Cu2CaGeSe4 in I-4 by DFT-PBEsol => unit cell volume (Z = 2) 384.9 Å³